crystal	symmetry	case	functional	Seebeck coefficient at 300 K (doping 1e+18 per cm³) [μV/K]	Seebeck coefficient at 300 K (doping 1e+19 per cm³) [μV/K]	Seebeck coefficient at 300 K (doping 1e+20 per cm³) [μV/K]	Seebeck coefficient at 300 K (doping 1e+21 per cm³) [μV/K]
monoclinic palladium(II) bromide	#15	mobile electrons	HSE06+SOC	-531	-334	-155	-56